DFT results

With r2SCAN meta-GGA, we obtain for VMoRh3 [C2/c] a reflectivity for light of wavelength 450 nm of 69 %, a reflectivity for light of wavelength 550 nm of 67 %, a reflectivity for light of wavelength 633 nm of 69 % and a reflectivity for light of wavelength 650 nm of 69 %.